We ran PET-OMAD-S+D3(BJ) (machine-learned potential) on Ga2Se5 (space group C2/m) and found that its volume of the unit cell is 313.3 Å³ and its number of atoms in the cell is 14.